{"formula": "BaGa2O4", "sg": "Cc", "case": "Al substituting for Ga (site 1 of 2), 1 in 8", "xc": "HSE", "energy of substitution [eV]": -2.83}